Calculated properties

BaSrSn₂Se₃S (P2₁), (100) surface plane | DFT-r2SCAN | E_vac − E_VBM 4.98 eV
Ca₂GeB₂O₇ (P4̄2₁m), (101) surface plane, outermost layer O (out of BO₃), subsurface Ca, BO₂ (out of BO₃) and GeO, from the bulk band edges | DFT-HSE06 | E_vac − E_VBM 7.60 eV